First-principles data

Task: estimate the r²SCAN result for RbLaS2 (space group R-3m) (temperature: 300).
Answer: ratio of largest to smallest principal lattice thermal conductivity at 300 K from the phonon Boltzmann equation at the r²SCAN level 1.81, Wigner coherence term as a fraction of the total lattice thermal conductivity at 300 K (r2SCAN, Boltzmann transport) 2 % and Γ_4ph/Γ_total of heat-carrying phonons at 300 K (r2SCAN, BTE) 10 %